orthorhombic Al2InMgBa (space group #44)
functional: r2SCAN
ε1 at 633 nm: 1.7
imaginary relative permittivity (2nk) at 633 nm: 27

Tl2MnCl6 (space group Fm-3m)
functional: r²SCAN+U+rVV10
asymmetry parameter of the electric field gradient at Cl: 0.00
absolute value of eQV_zz/h at the chlorine nucleus: 35.8 MHz
highest ν_NQR(Cl): 17.9 MHz

Sc2GeSe (space group P63/mmc), on the lattice of Sc2GeTe
functional: PBEsol
remark: without LO-TO splitting
highest Γ-point phonon frequency: 260 cm^-1

hexagonal FeScGe (space group #189)
functional: r2SCAN
average volume per atom: 16 Å3/atom

trigonal PtHgTeO6 (space group #163)
functional: r²SCAN+rVV10
D_calc: 8.91 g/cm^3
E_hull (compound itself excluded from the hull): -21 meV atom⁻¹
E_coh per atom: 3.78 eV per atom

monoclinic GaNiLa2O6 (space group #14)
functional: r²SCAN+U shifted to the HSE06 gap
computed optical absorption onset relative to Eg: 0.60 eV
absorption threshold for vertical transitions at α = 10 μm⁻¹: 2.21 eV
α at 589 nm (direct transitions only): 0.00 per μm
ideal solar cell efficiency for a 0.5 μm thick absorber with direct absorption only: 13.1 %

ζ-Fe2N-type ditungsten carbide (101)/cubic ScPdSb (110) junction
functional: r²SCAN+rVV10
d_min (film–substrate): 2.23 Å
interfacial dipole: 0.409 eV

hexagonal ordered Ga0.5Al0.5Te (space group #187)
functional: DD-r²SCANH with spin-orbit coupling
computed band gap: 1.3 eV

Ca2MnNb2O8 (space group C2/c)
functional: r²SCAN+U
energy above the convex hull: 70 meV atom⁻¹
D_calc: 4.56 g/cm^3

cubic CoRhMnSi (space group #216)
functional: PBEsol
wavenumber of the lowest-lying optical phonon at the Brillouin zone centre (negative if imaginary): 225.7 cm^-1

perovskite strontium hafnium sulfide (space group #62)
functional: r2SCAN
E_f: -2.1 eV per atom

Y3RuIr2In2Sn (space group Amm2)
functional: r2SCAN
C11: 132 GPa
C12: 103 GPa
C13: 102 GPa
C22: 162 GPa
C23: 100 GPa
C33: 163 GPa